r²SCAN+rVV10 run on PrZrCl7 [P21] finished: cell volume (Z = 2) = 492.5 Å³
DFT-r2SCAN run on shandite-type Pd3Tl2S2 finished: cell volume (hexagonal axes) = 424.4 Å³, number of formula units Z = 3, volume per atom = 20.21 Å³
r²SCAN+rVV10 run on NaTlCl2 [R-3m] finished: cell volume (hexagonal axes, 12 atoms) = 316.6 Å³
PET-MAD-S 1.6 (machine-learned potential) run on GaAl3BAs5 [Imm2, orthorhombic] finished: cell volume (Z = 2) = 419.3 Å³